Simulation summary

ordered Hg0.5Cd0.5Se (P3m1, no. 156) by r2SCAN+rVV10 -> mean Bader charge on mercury atoms 0.44 e, mean Bader charge on cadmium atoms 0.81 e, mean Bader charge on selenium atoms -0.63 e
calcite CaCO3, n-type carriers by r2SCAN + spin-orbit coupling -> thermoelectric power (TEP) at 600 K with doping of 1e+18 per cubic centimetre -794 μV/K, thermoelectric power (TEP) at 600 K with doping of 1e+19 per cubic centimetre -596 μV/K, thermoelectric power (TEP) at 600 K with doping of 1e+20 per cubic centimetre -399 μV/K, thermoelectric power (TEP) at 600 K with doping of 1e+21 per cubic centimetre -212 μV/K